compound & space group & functional & result \\
\hline
Zn$_4$Ag$_2$Y & I4/mmm & r2SCAN & energy above hull 46 meV/atom; cohesive energy 2.48 eV/atom; states at Fermi level 0.29 per eV per atom; unenhanced Sommerfeld coefficient 4.83 mJ/(mol K²); density 7.86 g/cm³ \\
InSc & P4/mmm & r2SCAN & energy above hull 0.0 meV/atom; cohesive energy 3.77 eV/atom; states at Fermi level 0.54 per eV per atom; unenhanced Sommerfeld coefficient 2.54 mJ/(mol K²); density 5.96 g/cm³ \\
CoAg$_2$Rb$_3$F$_9$ & C2/m & r2SCAN+U & energy above hull 12 meV/atom; states at Fermi level 0.16 per eV per atom; unenhanced Sommerfeld coefficient 5.9 mJ/(mol K²); density 4.85 g/cm³ \\
Sr8PtIn2 & C2/m & r2SCAN & energy above hull 63 meV/atom; cohesive energy 2.65 eV/atom; states at Fermi level 0.71 per eV per atom; unenhanced Sommerfeld coefficient 18.5 mJ/(mol K²); density 4.40 g/cm³; formation energy with spin-orbit coupling -0.387 eV/atom \\
CePbOS$_2$ & P4/nmm & r2SCAN & energy above hull 58 meV/atom; cohesive energy 5.08 eV/atom; states at Fermi level 0.78 per eV per atom; unenhanced Sommerfeld coefficient 9.15 mJ/(mol K²); density 6.60 g/cm³; formation energy with spin-orbit coupling -1.927 eV/atom \\
RhSr$_2$Si & R3m & r2SCAN+rVV10 & energy above hull 54 meV/atom; cohesive energy 4.20 eV/atom; states at Fermi level 0.80 per eV per atom; unenhanced Sommerfeld coefficient 7.52 mJ/(mol K²); density 4.08 g/cm³ \\
Zn$_4$Ir$_4$Ba$_3$ & I$\bar{4}$3m & r2SCAN & energy above hull 36 meV/atom; cohesive energy 4.02 eV/atom; states at Fermi level 0.05 per eV per atom; unenhanced Sommerfeld coefficient 1.2 mJ/(mol K²); density 9.71 g/cm³; formation energy with spin-orbit coupling -0.327 eV/atom \\
InMnPt$_2$ & Pmmn & r2SCAN & energy above hull 70 meV/atom; cohesive energy 4.87 eV/atom; states at Fermi level 0.25 per eV per atom; unenhanced Sommerfeld coefficient 2.32 mJ/(mol K²); density 14.28 g/cm³; formation energy with spin-orbit coupling -0.588 eV/atom \\
CeLaSi & I4/mmm & r2SCAN & energy above hull 6 meV/atom; cohesive energy 4.80 eV/atom; states at Fermi level 1.12 per eV per atom; unenhanced Sommerfeld coefficient 7.92 mJ/(mol K²); density 6.15 g/cm³ \\
MgSc$_2$ & Cmcm & r2SCAN & energy above hull 6 meV/atom; cohesive energy 3.28 eV/atom; states at Fermi level 0.88 per eV per atom; unenhanced Sommerfeld coefficient 6.21 mJ/(mol K²); density 2.64 g/cm³ \\
Ti2FeGa3 & P63/mmc & r2SCAN & energy above hull 56 meV/atom; cohesive energy 4.13 eV/atom; states at Fermi level 0.64 per eV per atom; unenhanced Sommerfeld coefficient 9.00 mJ/(mol K²); density 6.83 g/cm³ \\
Ir$_2$NiMgB & P4/mmm & r2SCAN & energy above hull 99 meV/atom; cohesive energy 5.68 eV/atom; states at Fermi level 0.29 per eV per atom; unenhanced Sommerfeld coefficient 3.45 mJ/(mol K²); density 12.31 g/cm³; formation energy with spin-orbit coupling -0.300 eV/atom \\
AlFe$_2$Y$_2$ & P4/mbm & r2SCAN & energy above hull 135 meV/atom; cohesive energy 4.31 eV/atom; states at Fermi level 0.63 per eV per atom; unenhanced Sommerfeld coefficient 7.40 mJ/(mol K²); density 5.21 g/cm³ \\
AuMg$_2$Y & F$\bar{4}$3m & r2SCAN & energy above hull 95 meV/atom; cohesive energy 3.21 eV/atom; states at Fermi level 0.41 per eV per atom; unenhanced Sommerfeld coefficient 3.84 mJ/(mol K²); density 6.50 g/cm³; formation energy with spin-orbit coupling -0.482 eV/atom \\
La4RhPt2 & C2/m & r2SCAN & energy above hull 53 meV/atom; cohesive energy 5.59 eV/atom; states at Fermi level 0.75 per eV per atom; unenhanced Sommerfeld coefficient 12.32 mJ/(mol K²); density 8.49 g/cm³; formation energy with spin-orbit coupling -0.922 eV/atom \\
La4BiAsSe2 & P2/m & r2SCAN+rVV10 & energy above hull 36 meV/atom; cohesive energy 5.41 eV/atom; states at Fermi level 0.42 per eV per atom; unenhanced Sommerfeld coefficient 8.00 mJ/(mol K²); density 6.79 g/cm³; formation energy with spin-orbit coupling -1.917 eV/atom \\